DFT results

With DFT (r2SCAN), we obtain for zirconium iron arsenide (Zr3Fe4As4) [Pm] a largest spin moment within a sphere of 2.67 μB.